{"compound": "ZrNbFe4", "space_group": "F-43m", "method": "r²SCAN", "unit-cell volume (24 atoms) [Å³]": 343.0, "volume per atom [Å³]": 14.29}
{"compound": "cubic hafnium(IV) oxide", "method": "GGA-PBEsol", "unit-cell volume [Å³]": 128.3, "number of formula units Z": 4, "volume per atom [Å³]": 10.69}
{"compound": "YSc2Au3", "space_group": "P4/mmm", "method": "r²SCAN", "unit-cell volume [Å³]": 123.5, "number of formula units Z": 1, "volume per atom [Å³]": 20.58}
{"compound": "Pd8CuAuIn6", "space_group": "I4/mmm", "method": "r²SCAN", "unit-cell volume [Å³]": 539.0, "number of formula units Z": 2}
{"compound": "SiGeO4", "space_group": "Cmmm", "method": "r²SCAN", "unit-cell volume [Å³]": 102.5, "number of atoms in the cell": 12, "volume per atom [Å³]": 8.546}
{"compound": "SrAl2HfO6", "space_group": "R32", "method": "SevenNet-0 (machine-learned potential)", "unit-cell volume (hexagonal axes, Z = 3) [Å³]": 312.5, "volume per atom [Å³]": 10.42}
{"compound": "Cs2Zn3N2S", "space_group": "P21", "method": "r²SCAN", "unit-cell volume [Å³]": 399.7, "number of formula units Z": 2}
{"compound": "Ga3Al2As4Sb", "space_group": "Cm", "method": "r²SCAN", "unit-cell volume [Å³]": 479.5, "number of formula units Z": 2}